formula & space group & system & method & result \\
\hline
Zr-Pt compound Zr3Pt4 & R-3, rhombohedral & - & r2SCAN meta-GGA & stiffness matrix element C11 228 GPa; stiffness matrix element C12 172 GPa; stiffness matrix element C13 152 GPa; stiffness matrix element C33 293 GPa; stiffness matrix element C44 41.9 GPa; stiffness matrix element C14 0.8 GPa \\
Au-Pb compound Au2Pb5 & R-3m, rhombohedral & - & r2SCAN meta-GGA & cell length a 4.753 angstrom; c-axis lattice parameter 31.36 angstrom; ρ_calc 11.61 g cm⁻³; average nearest-neighbor distance 2.987 angstrom; shortest Pb–neighbor distance in the first coordination shell 2.931 angstrom; largest Pb–ligand distance in the first coordination shell 3.588 angstrom \\
C2H10Cr2N2O7 & C2/c, monoclinic & - & r2SCAN meta-GGA & non-SOC r2SCAN band gap 3.04 eV \\
BiScO4 (bismuth scandium oxide) & P2/c, monoclinic & - & AFQMC on cohesion (against r2SCAN) & change in cohesive energy on going from DFT to auxiliary-field QMC -0.04 eV per atom \\
Fe2UO6 (iron uranium oxide) & P-31m, trigonal & - & r2SCAN+U & shear modulus G 81 GPa; Young modulus 214 GPa \\
Rb3Ag3P2 (rubidium silver phosphide) & R-3m, rhombohedral & T = 300 K & r2SCAN+rVV10 & median mean free path (MFP) of heat-conducting phonons 11 nm; median group speed of heat-conducting phonon modes 1.7 km/s; median heat-carrier lifetime 6.0 ps \\
Zn3NF3 & Pm-3m & - & r2SCAN meta-GGA & shear modulus G 60 GPa; Young modulus 159 GPa \\
Sc4RuGa3 & Pmm2 & - & r2SCAN meta-GGA & hyperbolic bandwidth 0.00 eV; absorptive part ε2 of the interband dielectric function averaged from 800 to 2500 nm 38 \\